Task: estimate the r²SCAN result for ScFeCo2C (P4/mmm, No. 123).
Answer: E_hull 224 meV per atom, cohesive energy (E_coh) 5.27 eV per atom, DOS(E_F) 0.37 per eV per atom, bare electronic specific heat coefficient γ 4.40 mJ/(mol K²) and density ρ 6.80 g/cm^3

Task: estimate the r2SCAN+U+rVV10 result for Rb3TlMn2Cl9 (P-3m1).
Answer: E_hull 42 meV per atom, DOS(E_F) 0.11 per eV per atom, bare electronic specific heat coefficient γ 3.9 mJ/(mol K²), density ρ 3.56 g/cm^3 and formation enthalpy with spin-orbit coupling -1.748 eV per atom

Q: What does r²SCAN give for Mg3VIr4 (P4/mmm, No. 123)?
A: The E_hull is 0.0 meV per atom, the cohesive energy (E_coh) is 5.29 eV per atom, the DOS(E_F) is 0.27 per eV per atom, the bare electronic specific heat coefficient γ is 5.04 mJ/(mol K²), the density ρ is 12.96 g/cm^3 and the formation enthalpy with spin-orbit coupling is -0.485 eV per atom.

Q: What does r²SCAN give for Yb5Sn3 (P6_3/mcm, No. 193)?
A: The E_hull is 10 meV per atom, the cohesive energy (E_coh) is 3.23 eV per atom, the DOS(E_F) is 2.57 per eV per atom, the bare electronic specific heat coefficient γ is 48.40 mJ/(mol K²), the density ρ is 8.41 g/cm^3 and the formation enthalpy with spin-orbit coupling is -0.761 eV per atom.

As measured, MnAlGe (P4/nmm) has a density of 5.65 g/cm³ (tetragonal).
Task: estimate the r²SCAN result for C38-type MnAlGe.
Answer: E_hull 20 meV per atom, cohesive energy (E_coh) 3.76 eV per atom, DOS(E_F) 0.31 per eV per atom, bare electronic specific heat coefficient γ 2.16 mJ/(mol K²) and density ρ 5.76 g/cm^3

Task: estimate the r²SCAN result for HfZrAg (I4mm).
Answer: E_hull 0.0 meV per atom, cohesive energy (E_coh) 5.08 eV per atom, DOS(E_F) 0.42 per eV per atom, bare electronic specific heat coefficient γ 2.97 mJ/(mol K²), density ρ 10.01 g/cm^3 and formation enthalpy with spin-orbit coupling -0.105 eV per atom

Q: What does r²SCAN give for Y3CuAg (Cmcm)?
A: The E_hull is 40 meV per atom, the cohesive energy (E_coh) is 4.01 eV per atom, the DOS(E_F) is 0.57 per eV per atom, the bare electronic specific heat coefficient γ is 6.75 mJ/(mol K²) and the density ρ is 5.91 g/cm^3.

Task: estimate the r²SCAN result for MnRu5Al6 (Cmmm, No. 65).
Answer: E_hull 14 meV per atom, cohesive energy (E_coh) 5.40 eV per atom, DOS(E_F) 0.40 per eV per atom, bare electronic specific heat coefficient γ 11.4 mJ/(mol K²) and density ρ 7.46 g/cm^3

Q: What does r²SCAN give for Pd8SbP2 (C2/m, No. 12)?
A: The E_hull is 26 meV per atom, the cohesive energy (E_coh) is 4.30 eV per atom, the DOS(E_F) is 0.32 per eV per atom, the bare electronic specific heat coefficient γ is 8.2 mJ/(mol K²), the density ρ is 10.24 g/cm^3 and the formation enthalpy with spin-orbit coupling is -0.461 eV per atom.

Q: What does r²SCAN give for MgNi2Ga (P4/mmm)?
A: The E_hull is 61 meV per atom, the cohesive energy (E_coh) is 3.75 eV per atom, the DOS(E_F) is 0.53 per eV per atom, the bare electronic specific heat coefficient γ is 5.00 mJ/(mol K²) and the density ρ is 6.84 g/cm^3.

Task: estimate the r²SCAN result for YNiGa3 (I-4m2).
Answer: E_hull 68 meV per atom, cohesive energy (E_coh) 4.03 eV per atom, DOS(E_F) 0.46 per eV per atom, bare electronic specific heat coefficient γ 5.45 mJ/(mol K²) and density ρ 6.95 g/cm^3

Q: What does r²SCAN give for Ti12CoAl3 (P4/mmm, No. 123)?
A: The E_hull is 88 meV per atom, the cohesive energy (E_coh) is 4.67 eV per atom, the DOS(E_F) is 1.02 per eV per atom, the bare electronic specific heat coefficient γ is 38.4 mJ/(mol K²) and the density ρ is 4.57 g/cm^3.

Task: estimate the r²SCAN result for NiPtCuIn (F-43m, No. 216).
Answer: E_hull 110 meV per atom, cohesive energy (E_coh) 4.36 eV per atom, DOS(E_F) 0.52 per eV per atom, bare electronic specific heat coefficient γ 4.96 mJ/(mol K²), density ρ 12.47 g/cm^3 and formation enthalpy with spin-orbit coupling -0.190 eV per atom

Q: What does r²SCAN give for La2Ni3RhGe4 (P-4m2)?
A: The E_hull is 18 meV per atom, the cohesive energy (E_coh) is 5.04 eV per atom, the DOS(E_F) is 0.53 per eV per atom, the bare electronic specific heat coefficient γ is 12.5 mJ/(mol K²) and the density ρ is 8.08 g/cm^3.

Q: What does r²SCAN give for YFeIrSi2 (I-4m2, No. 119)?
A: The E_hull is 11 meV per atom, the cohesive energy (E_coh) is 5.92 eV per atom, the DOS(E_F) is 0.47 per eV per atom, the bare electronic specific heat coefficient γ is 5.50 mJ/(mol K²), the density ρ is 8.27 g/cm^3 and the formation enthalpy with spin-orbit coupling is -0.860 eV per atom.

Q: What does r²SCAN give for MgAu2ZnAl (P3m1, No. 156)?
A: The E_hull is 16 meV per atom, the cohesive energy (E_coh) is 3.16 eV per atom, the DOS(E_F) is 0.22 per eV per atom, the bare electronic specific heat coefficient γ is 2.65 mJ/(mol K²), the density ρ is 9.43 g/cm^3 and the formation enthalpy with spin-orbit coupling is -0.458 eV per atom.